Formula & Symmetry & System & Method & Remark & Result \\
\hline
Rb2MoO2F4 & Ama2, no. 40 & O_F, Wyckoff site 4b, x = 0.25, y = 0.02, z = 0.46 & r2SCAN with HSE06 band edges & further charges may be stable & no-phonon line energy for electron trapping by the defect in charge state 0 2.85 eV; Franck-Condon shift d$_{FC}$ for capture of an electron by a center of charge 0 1.60 eV; average phonon energy for electron capture in charge state 0 63 meV; lower bound to the Huang-Rhys S factor for electron capture at a centre in charge state 0 25.4; configuration-coordinate crossing-point barrier for electron capture by the 0 charge state 0.24 eV; vertical emission energy for radiative electron capture by the 0 state 1.25 eV \\
Mo$_{2}$SeS$_{3}$ & P3m1, No. 156 & V$_{\mathrm{S}}$ center, Wyckoff position 1b at (1/3, 2/3, 0.88) & r2SCAN+rVV10 with HSE06 band edges & - & zero-phonon line (ZPL) for hole capture at q = -1 0.82 eV; d$_{FC}$ (hole capture, initial charge state -1) 0.08 eV; peak emission energy E$_{em}$ for hole capture at charge -1 (if radiative) 0.74 eV; photoluminescence linewidth at 300 K for recombination of a valence-band hole with the defect in charge state -1 0.15 eV \\
C$_{2}$H$_{10}$N$_{2}$O$_{6}$P$_{2}$Zn$_{2}$ & P2$_{1}$/c, No. 14 & Cl$_{\mathrm{O}}$ center, crystallographic site 4e, x/a = 0.43, y/b = 0.73, z/c = 0.2 & r2SCAN+rVV10 with HSE06 band edges & - & zero-phonon line (ZPL) for hole capture at q = 0 3.70 eV; d$_{FC}$ (hole capture, initial charge state 0) 2.49 eV; mean energy of the phonons coupled to hole capture by a centre of charge 0 56 meV; Huang–Rhys factor (lower bound) for hole capture in the 0 charge state 44.8; classical NMP hole-capture barrier (initial charge state 0) 0.15 eV; peak emission energy E$_{em}$ for hole capture at charge 0 (if radiative) 1.21 eV \\
Sb4Se3S3 & Pmc21 & S on Sb's site, site 2b at 0.5 0.21 0.62 & r2SCAN+rVV10 with HSE06 band edges & further charges may be stable & no-phonon line energy for electron trapping by the defect in charge state +1 0.78 eV; Franck-Condon shift d$_{FC}$ for capture of an electron by a center of charge +1 0.84 eV; average phonon energy for electron capture in charge state +1 10 meV; lower bound to the Huang-Rhys S factor for electron capture at a centre in charge state +1 81.2; configuration-coordinate crossing-point barrier for electron capture by the +1 charge state 0.00 eV \\
Pr$_{3}$Rb$_{3}$P$_{4}$S$_{16}$ & P-1, No. 2 & S$_{\mathrm{i}}$ center & r2SCAN+rVV10 with HSE06 band edges & - & no-phonon line energy for electron trapping by the defect in charge state +1 2.56 eV; Franck-Condon shift d$_{FC}$ for capture of an electron by a center of charge +1 0.82 eV; vertical emission energy for radiative electron capture by the +1 state 1.74 eV; spectral width of the emission at T = 300 K (e⁻ capture, initial q = +1) 0.50 eV \\
ZnMgTe$_{2}$ & I-42d, No. 122 & Zn$_{\mathrm{Te}}$ center & r2SCAN+rVV10 with HSE06 band edges & - & no-phonon line energy for electron trapping by the defect in charge state +1 1.65 eV; Franck-Condon shift d$_{FC}$ for capture of an electron by a center of charge +1 0.63 eV; average phonon energy for electron capture in charge state +1 14 meV; lower bound to the Huang-Rhys S factor for electron capture at a centre in charge state +1 44.7; configuration-coordinate crossing-point barrier for electron capture by the +1 charge state 0.41 eV; vertical emission energy for radiative electron capture by the +1 state 1.02 eV \\
Ta$_{2}$MgO$_{6}$ & P4$_{2}$/mnm, No. 136 & O$_{\mathrm{i}}$ center & r2SCAN with HSE06 band edges & further charges may be stable & zero-phonon line (ZPL) for hole capture at q = -1 2.55 eV; classical NMP hole-capture barrier (initial charge state -1) 0.02 eV \\
Bi$_{2}$Si$_{2}$O$_{7}$ & C2/m, No. 12 & P$_{\mathrm{Si}}$ center & r2SCAN with HSE06 band edges & further charges may be stable & zero-phonon line (ZPL) for hole capture at q = 0 2.73 eV; d$_{FC}$ (hole capture, initial charge state 0) 1.75 eV; mean energy of the phonons coupled to hole capture by a centre of charge 0 39 meV; Huang–Rhys factor (lower bound) for hole capture in the 0 charge state 45.0; classical NMP hole-capture barrier (initial charge state 0) 0.14 eV; peak emission energy E$_{em}$ for hole capture at charge 0 (if radiative) 0.98 eV \\
Zn$_{2}$MgTe$_{3}$ & Cc, No. 9 & Tm$_{\mathrm{Zn}}$ center, crystallographic site 4a located at 0.0, 0.25, 0.5 & r2SCAN+rVV10 with HSE06 band edges & - & zero-phonon line (ZPL) for hole capture at q = -1 1.63 eV; d$_{FC}$ (hole capture, initial charge state -1) 0.56 eV; mean energy of the phonons coupled to hole capture by a centre of charge -1 18 meV; Huang–Rhys factor (lower bound) for hole capture in the -1 charge state 30.6; classical NMP hole-capture barrier (initial charge state -1) 0.51 eV; peak emission energy E$_{em}$ for hole capture at charge -1 (if radiative) 1.07 eV \\
alpha-YSF & - & F$_{\mathrm{i}}$ center & r2SCAN with HSE06 band edges & - & zero-phonon line (ZPL) for hole capture at q = -1 1.60 eV; d$_{FC}$ (hole capture, initial charge state -1) 0.81 eV; mean energy of the phonons coupled to hole capture by a centre of charge -1 23 meV; Huang–Rhys factor (lower bound) for hole capture in the -1 charge state 35.8; classical NMP hole-capture barrier (initial charge state -1) 0.19 eV; peak emission energy E$_{em}$ for hole capture at charge -1 (if radiative) 0.79 eV \\
CuAu-I AlGaAs$_{2}$ & - & V$_{\mathrm{As}}$ center & DD-RSH-CAM & further charges may be stable & zero-phonon line (ZPL) for hole capture at q = 0 1.19 eV; d$_{FC}$ (hole capture, initial charge state 0) 0.41 eV; mean energy of the phonons coupled to hole capture by a centre of charge 0 22 meV; Huang–Rhys factor (lower bound) for hole capture in the 0 charge state 18.6; classical NMP hole-capture barrier (initial charge state 0) 0.37 eV; peak emission energy E$_{em}$ for hole capture at charge 0 (if radiative) 0.78 eV \\
NaBaP3O9 & P212121 & Cl on O's site, site 4a at 0.01 0.06 0.93 & r2SCAN with HSE06 band edges & - & zero-phonon line (ZPL) for hole capture at q = -1 4.35 eV; d$_{FC}$ (hole capture, initial charge state -1) 1.77 eV; mean energy of the phonons coupled to hole capture by a centre of charge -1 58 meV; Huang–Rhys factor (lower bound) for hole capture in the -1 charge state 30.5; classical NMP hole-capture barrier (initial charge state -1) 0.94 eV; peak emission energy E$_{em}$ for hole capture at charge -1 (if radiative) 2.58 eV \\
yavapaiite-type BaGeP$_{2}$O$_{8}$ & - & C$_{\mathrm{O}}$ center, Wyckoff 8j, x = 0.02, y = 0.25, z = 0.32 & r2SCAN with HSE06 band edges & further charges may be stable & zero-phonon line (ZPL) for hole capture at q = -1 3.59 eV; d$_{FC}$ (hole capture, initial charge state -1) 1.30 eV; mean energy of the phonons coupled to hole capture by a centre of charge -1 74 meV; Huang–Rhys factor (lower bound) for hole capture in the -1 charge state 17.6; peak emission energy E$_{em}$ for hole capture at charge -1 (if radiative) 2.29 eV \\
brannerite-type V$_{2}$ZnO$_{6}$ & - & Al$_{\mathrm{Zn}}$ center & DFT-HSE06 & further charges may be stable & zero-phonon line (ZPL) for hole capture at q = 0 2.52 eV; d$_{FC}$ (hole capture, initial charge state 0) 1.08 eV; mean energy of the phonons coupled to hole capture by a centre of charge 0 76 meV; classical NMP hole-capture barrier (initial charge state 0) 0.48 eV; peak emission energy E$_{em}$ for hole capture at charge 0 (if radiative) 1.44 eV; photoluminescence linewidth at 300 K for recombination of a valence-band hole with the defect in charge state 0 0.71 eV \\
t-ZrO$_{2}$ & - & Cu$_{\mathrm{i}}$ center & DD-RSH-CAM & further charges may be stable & zero-phonon line (ZPL) for hole capture at q = +1 3.61 eV; d$_{FC}$ (hole capture, initial charge state +1) 1.47 eV; mean energy of the phonons coupled to hole capture by a centre of charge +1 54 meV; Huang–Rhys factor (lower bound) for hole capture in the +1 charge state 27.0; classical NMP hole-capture barrier (initial charge state +1) 0.78 eV; peak emission energy E$_{em}$ for hole capture at charge +1 (if radiative) 2.14 eV \\
tetragonal MoMgSr$_{2}$O$_{6}$ & - & F$_{\mathrm{O}}$ center, 8h position, fractional coordinates 0.22, 0.29, 0 & r2SCAN with HSE06 band edges & further charges may be stable & zero-phonon line (ZPL) for hole capture at q = 0 2.88 eV; d$_{FC}$ (hole capture, initial charge state 0) 0.85 eV; mean energy of the phonons coupled to hole capture by a centre of charge 0 79 meV; Huang–Rhys factor (lower bound) for hole capture in the 0 charge state 10.8; classical NMP hole-capture barrier (initial charge state 0) 1.22 eV; peak emission energy E$_{em}$ for hole capture at charge 0 (if radiative) 2.03 eV \\
sillimanite (Al$_{2}$SiO$_{5}$) & Pnma, No. 62 & P$_{\mathrm{Si}}$ center & r2SCAN with HSE06 band edges & - & zero-phonon line (ZPL) for hole capture at q = 0 5.36 eV; d$_{FC}$ (hole capture, initial charge state 0) 3.49 eV; mean energy of the phonons coupled to hole capture by a centre of charge 0 60 meV; Huang–Rhys factor (lower bound) for hole capture in the 0 charge state 57.8; classical NMP hole-capture barrier (initial charge state 0) 0.25 eV; peak emission energy E$_{em}$ for hole capture at charge 0 (if radiative) 1.88 eV \\
WYN$_{3}$ & P2$_{1}$/m, No. 11 & Mn$_{\mathrm{W}}$ center & r2SCAN with HSE06 band edges & further charges may be stable & no-phonon line energy for electron trapping by the defect in charge state 0 1.28 eV; Franck-Condon shift d$_{FC}$ for capture of an electron by a center of charge 0 0.63 eV; average phonon energy for electron capture in charge state 0 82 meV; lower bound to the Huang-Rhys S factor for electron capture at a centre in charge state 0 7.7; vertical emission energy for radiative electron capture by the 0 state 0.65 eV \\
AlInAg$_{2}$O$_{4}$ & P-3m1, No. 164 & In$_{\mathrm{Ag}}$ center & r2SCAN with HSE06 band edges & further charges may be stable & no-phonon line energy for electron trapping by the defect in charge state +2 1.10 eV; Franck-Condon shift d$_{FC}$ for capture of an electron by a center of charge +2 0.36 eV; average phonon energy for electron capture in charge state +2 59 meV; lower bound to the Huang-Rhys S factor for electron capture at a centre in charge state +2 6.2; configuration-coordinate crossing-point barrier for electron capture by the +2 charge state 0.37 eV; vertical emission energy for radiative electron capture by the +2 state 0.74 eV \\
beta-Si$_{3}$N$_{4}$ & P6$_{3}$/m, No. 176 & Pd$_{\mathrm{i}}$ center & DFT-HSE06 & - & no-phonon line energy for electron trapping by the defect in charge state +1 3.75 eV; average phonon energy for electron capture in charge state +1 78 meV; configuration-coordinate crossing-point barrier for electron capture by the +1 charge state 2.45 eV; vertical emission energy for radiative electron capture by the +1 state 2.89 eV; spectral width of the emission at T = 300 K (e⁻ capture, initial q = +1) 0.64 eV \\
B8 MgTe & - & Te$_{\mathrm{i}}$ center & r2SCAN+rVV10 with HSE06 band edges & - & no-phonon line energy for electron trapping by the defect in charge state +2 1.12 eV; Franck-Condon shift d$_{FC}$ for capture of an electron by a center of charge +2 1.05 eV; average phonon energy for electron capture in charge state +2 13 meV; lower bound to the Huang-Rhys S factor for electron capture at a centre in charge state +2 81.6; configuration-coordinate crossing-point barrier for electron capture by the +2 charge state 0.00 eV \\
GaAlP2 & R3m & P on Ga's site & r2SCAN with HSE06 band edges & - & zero-phonon line (ZPL) for hole capture at q = +1 1.13 eV; d$_{FC}$ (hole capture, initial charge state +1) 0.29 eV; mean energy of the phonons coupled to hole capture by a centre of charge +1 37 meV; Huang–Rhys factor (lower bound) for hole capture in the +1 charge state 7.8; classical NMP hole-capture barrier (initial charge state +1) 0.62 eV; peak emission energy E$_{em}$ for hole capture at charge +1 (if radiative) 0.85 eV \\
ZrCs$_{2}$F$_{6}$ & P-3m1, No. 164 & F$_{\mathrm{i}}$ center & r2SCAN with HSE06 band edges & - & no-phonon line energy for electron trapping by the defect in charge state 0 5.03 eV; Franck-Condon shift d$_{FC}$ for capture of an electron by a center of charge 0 2.38 eV; average phonon energy for electron capture in charge state 0 60 meV; lower bound to the Huang-Rhys S factor for electron capture at a centre in charge state 0 39.8; configuration-coordinate crossing-point barrier for electron capture by the 0 charge state 0.73 eV; vertical emission energy for radiative electron capture by the 0 state 2.64 eV \\
BaSiO$_{3}$ & P2$_{1}$2$_{1}$2$_{1}$, No. 19 & V$_{\mathrm{Ba}}$ center & DFT-HSE06 & further charges may be stable & no-phonon line energy for electron trapping by the defect in charge state -1 5.35 eV; Franck-Condon shift d$_{FC}$ for capture of an electron by a center of charge -1 1.51 eV; average phonon energy for electron capture in charge state -1 75 meV; configuration-coordinate crossing-point barrier for electron capture by the -1 charge state 2.45 eV; vertical emission energy for radiative electron capture by the -1 state 3.84 eV; spectral width of the emission at T = 300 K (e⁻ capture, initial q = -1) 0.83 eV \\